DFT results

BaB₂O₄ (barium metaborate) (space group R3̄) by DFT-r2SCAN → conventional cell volume (hexagonal axes, Z = 9) 900.9 Å³, volume per atom 14.30 Å³
PbFeO₄B (space group Pnma) by HSE06+D3 → conventional cell volume 345.5 Å³, number of atoms in the cell 28
GeSi₅ (space group Imm2) by DFT-PBE → conventional cell volume (12 atoms) 250.9 Å³
NaBi3S4 (space group C2/m) by r²SCAN+rVV10 → conventional cell volume (Z = 2) 388.8 Å³, volume per atom 24.30 Å³
Co₄Fe (space group I4/mmm) by DFT-r2SCAN → conventional cell volume 111.6 Å³, number of formula units Z 2, volume per atom 11.16 Å³
Y2RuO7 (space group P-1) by r²SCAN+rVV10 → conventional cell volume 1096 Å³, number of atoms in the cell 80
CrB-type YbSi by DFT-r2SCAN → conventional cell volume 174.2 Å³, number of formula units Z 4, volume per atom 21.78 Å³
Pt₃Y₅ (space group P4/ncc) by DFT-r2SCAN → conventional cell volume 788.2 Å³, number of formula units Z 4